In3Ti2Zn3 (Pmmm, No. 47) was studied in r²SCAN (remark: metallic, and in good metals electrons carry most of the heat), where its bulk over shear modulus equals 1.65, its longitudinal sound speed equals 4.87 km/s, its transverse sound speed equals 2.82 km/s, its mean sound speed equals 3.13 km/s, its Debye temperature equals 359 K and its minimum lattice thermal conductivity equals 0.87 W/(m K).
Ag3CaEu2Pb3 (P-6m2, No. 187) was studied in r²SCAN, where its quadrupole coupling size (Eu) equals 24.7 MHz and its highest NQR line (Eu) equals 7.41 MHz.
BiLi3O4 (I-42m, No. 121) was studied in PBEsol, where its lowest optical phonon at the zone centre (negative if imaginary) equals 184.2 cm⁻¹, its mean electronic relative permittivity equals 4.119 and its long-wavelength refractive index (mean over directions) equals 2.030.
AgBaLaSTe2 (Cmcm, No. 63) was studied in r2SCAN + SOC, where its undoped Seebeck coefficient with scattering by density of states (600 K) equals -583 μV/K and its undoped Seebeck coefficient with scattering by density of states (900 K) equals -462 μV/K.
Free holes in chalcopyrite MgSb2Sn was studied in r2SCAN + SOC (remark: The undoped crystal's own electrons and holes change the coefficient by 10 μV/K or more up to 10¹⁹ per cm³ at 900 K, and the second set's often at heavier doping and lower temperature too. Those values hang on the gap, and on giving electrons and holes the same relaxation time. r2SCAN usually makes a gap too narrow. HSE06 gives these bands a gap of 0.85 eV), where its highest power factor over relaxation time (300 K) equals 5.1 ×10¹⁰ W/(m K² s), its highest power factor over relaxation time (600 K) equals 15 ×10¹⁰ W/(m K² s) and its highest power factor over relaxation time (900 K) equals 29 ×10¹⁰ W/(m K² s).
SrMg2Si (P4/nmm) was studied in r²SCAN, where its volume equals 26 Å³ per atom.
Pr on Na's site in NaYRuH6 (F-43m) (in the growth that favours it most) was studied in r2SCAN with HSE06 band edges (remark: further charges may be stable), where its formation energy with Fermi level in mid gap equals -1.47 eV.
Au2CdSiS3Se (Cm) was studied in r²SCAN, where its volume equals 23 Å³ per atom.
Within r2SCAN+rVV10, C10H10Br4Cl2CuN2 (C2/c, No. 15) is found to have a quadrupole coupling size (Cu) of 81.2 MHz, a highest NQR line (Cu) of 40.6 MHz, a field gradient Vzz (Cl) of 35.9 ×10²¹ V/m², a field gradient's asymmetry (Cl) of 0.24, a quadrupole coupling size (Cl) of 70.9 MHz and a highest NQR line (Cl) of 35.8 MHz.
CuSr2 (Pnnm, No. 58) was studied in HISS, where its lowest optical phonon at the zone centre (negative if imaginary) equals 38.25 cm⁻¹.
P63/mmc GaS(0001) on Fdd2 Sr3As4(010) was studied in r2SCAN+rVV10 with HSE06 band edges, where its valence offset (film less substrate) equals -1.53 eV and its conduction offset (film less substrate) equals -0.38 eV.
Within r²SCAN, AsCoMo (Pnma, No. 62) is found to have a magnetisation of 0.019 T and a spin polarisation at Fermi level of 37 %.
BaLa2Te3 (P-3m1, No. 164) was studied in r²SCAN, where its resistivity at 300 K (a) equals 48 μΩ cm and its resistivity at 300 K (c) equals 93 μΩ cm.
CoPd2 (Immm, No. 71) was studied in PBEsol, where its longest distance from Co to its first shell of neighbours equals 2.734 Å.
HfMgZr (P2/m, No. 10) (1 + 1 superlattice) was studied in r²SCAN, where its mean distance from Zr to its 12 nearest neighbours equals 3.180 Å and its mean distance from Hf to its 12 nearest neighbours equals 3.177 Å.
Within r²SCAN, BaZn3(BO3)2F2 (P-3) (at 300 K) is found to have a frequency below which heat is carried in 100 nm grains (50%) of 61 cm-1 and a frequency below which heat is carried in 100 nm grains (90%) of 225 cm-1.
Within r2SCAN+D3, W (Im-3m) is found to have an elastic constant C33 of 570 GPa, an elastic constant C44 of 158 GPa and an elastic constant C66 of 158 GPa. In experiments on it, the C44 is 160.83 GPa (cubic, single crystal, 297 K).
P2S3 (Pmn21) was studied in HSE06, where its computed band gap equals 3.2 eV.
Within r²SCAN, As2FeMo (Pmc2_1, No. 26) is found to have a field gradient Vzz (Mo) of 5.48 ×10²¹ V/m², a field gradient's asymmetry (Mo) of 0.81, a quadrupole coupling size (Mo) of 2.92 MHz, a highest NQR line (Mo) of 0.796 MHz, a field gradient Vzz (Fe) of -3.81 ×10²¹ V/m² and a field gradient's asymmetry (Fe) of 0.68.
K3NaO8W2 (P-3m1, No. 164) was studied in r²SCAN, where its highest zone-centre vibration of the computed cell equals 957.8 cm⁻¹.
Ca8Fe2Mg5O48Si16 (C2, No. 5) was studied in r2SCAN+U, where its energy above hull equals 23 meV/atom and its density equals 3.34 g/cm³.
Within r²SCAN, NbSbSi (P4/nmm, No. 129) is found to have a reflectance (450 nm) of 56 %, a reflectance (550 nm) of 49 %, a reflectance (633 nm) of 47 % and a reflectance (650 nm) of 48 %.
Within r²SCAN, CuS7SnY3 (P6_3, No. 173) (at 600 K) is found to have a median free path (heat carriers) of 11 nm, a median speed (heat carriers) of 2.2 km/s and a median lifetime (heat carriers) of 4.3 ps.
Within r²SCAN, MgPtZr (Pnma, No. 62) is found to have a quadrupole coupling size (Zr) of 23.3 MHz and a highest NQR line (Zr) of 7.00 MHz.